Simulation summary

Compound & Symmetry & Method & Electrons per atom (filled shells, O 2p) & Band centre from the valence band top (filled shells, O 2p) [eV] \\
\hline
CaMg3O4 & Cmmm & r2SCAN & 5.5 & -1.65 \\